Computed values

Task: estimate the r2SCAN meta-GGA result for VIrAl2 intermetallic [#123].
Answer: nearest neighbours (Ir–Al) 2.58 Å and nearest neighbours (V–Al) 2.71 Å

Q: What does r2SCAN meta-GGA give for Sc3Ni2Ag [P4/mmm]?
A: The nearest neighbours (Sc–Ni) is 2.72 Å and the nearest neighbours (Sc–Ag) is 2.97 Å.

Task: estimate the r2SCAN meta-GGA result for the thulium yttrium nitride TmY2N3 [#164].
Answer: nearest neighbours (Tm–N) 2.41 Å and nearest neighbours (Y–N) 2.44 Å

Q: What does r2SCAN meta-GGA give for La3Y intermetallic [#187]?
A: The nearest neighbours (La–Y) is 3.68 Å and the nearest neighbours (La–La) is 3.73 Å.

Q: What does r2SCAN meta-GGA give for GdRh2In intermetallic [#123]?
A: The nearest neighbours (Gd–Rh) is 2.87 Å and the nearest neighbours (Rh–In) is 2.87 Å.

Q: What does r2SCAN meta-GGA give for TlLaCr2O8 [P4/nnc]?
A: The nearest neighbours (Cr–O) is 1.64 Å, the nearest neighbours (La–O) is 2.50 Å and the nearest neighbours (Tl–O) is 3.07 Å.

Task: estimate the r2SCAN+rVV10 result for the calcium manganese telluride Ca2MnTe3 [#63].
Answer: nearest neighbours (Mn–Te) 2.69 Å and nearest neighbours (Ca–Te) 3.14 Å

Task: estimate the r2SCAN meta-GGA result for WPd7 [I4/mmm].
Answer: nearest neighbours (Pd–Pd) 2.70 Å and nearest neighbours (W–Pd) 2.70 Å

Task: estimate the r2SCAN meta-GGA result for ZnSbBO5 [#15].
Answer: nearest neighbours (B–O) 1.46 Å, nearest neighbours (Zn–O) 1.90 Å and nearest neighbours (Sb–O) 1.96 Å

Task: estimate the r2SCAN meta-GGA result for the yttrium palladium silicide Y2Pd2Si [#15].
Answer: nearest neighbours (Pd–Si) 2.55 Å and nearest neighbours (Y–Pd) 2.90 Å

Q: What does r2SCAN meta-GGA give for ZnInPS [R3m]?
A: The nearest neighbours (Zn–P) is 2.34 Å, the nearest neighbours (Zn–S) is 2.45 Å and the nearest neighbours (In–P) is 2.49 Å.

Task: estimate the r2SCAN+rVV10 result for the barium holmium gold telluride BaHoAuTe3 [#63].
Answer: nearest neighbours (Au–Te) 2.75 Å, nearest neighbours (Ho–Te) 3.07 Å and nearest neighbours (Ba–Te) 3.48 Å

Task: estimate the r2SCAN+rVV10 result for the barium cadmium arsenide Ba2Cd2As3 [#12].
Answer: nearest neighbours (As–As) 2.49 Å, nearest neighbours (Cd–As) 2.72 Å and nearest neighbours (Ba–As) 3.25 Å

Q: What does r2SCAN+U give for Fr2CoSiO4 [Cmc21]?
A: The nearest neighbours (Si–O) is 1.63 Å, the nearest neighbours (Co–O) is 1.94 Å and the nearest neighbours (Fr–O) is 3.06 Å.

Task: estimate the r2SCAN meta-GGA result for CaPdGa intermetallic [#57].
Answer: nearest neighbours (Pd–Ga) 2.59 Å and nearest neighbours (Ca–Pd) 2.91 Å

Q: What does r2SCAN meta-GGA give for the radium zirconium ruthenium oxide Ra4ZrRu3O12 [#166]?
A: The nearest neighbours (Ru–O) is 1.99 Å, the nearest neighbours (Zr–O) is 2.10 Å and the nearest neighbours (Ra–O) is 2.89 Å.